Computed values

With r2SCAN+rVV10, we obtain for PdNiBa4 (space group C2/c) a formation energy relative to the convex hull of 90 meV per atom, a cohesion energy of 3.17 eV per atom, a density of states at the Fermi level of 0.51 per eV per atom, a band-structure Sommerfeld coefficient γ_band of 7.26 mJ/(mol K²) and a theoretical density of 4.66 g cm⁻³.
Calculations on ZnPtSi (space group Pnma) with r²SCAN yield a formation energy relative to the convex hull of 37 meV per atom, a cohesion energy of 4.43 eV per atom, a density of states at the Fermi level of 0.21 per eV per atom, a band-structure Sommerfeld coefficient γ_band of 1.47 mJ/(mol K²), a theoretical density of 10.76 g cm⁻³ and a heat of formation with spin-orbit effects included of -0.474 eV per atom.